First-principles data

Crystal, Symmetry, Functional, Mean distance from S to its 6 nearest neighbours [Å], Mean distance from Te to its 6 nearest neighbours [Å]
Sn4Ge4TeSSe6, Pm, r2SCAN meta-GGA, 2.985, 3.067
Bi3K3TeS2Se3, Cm, r2SCAN meta-GGA, 3.089, 3.239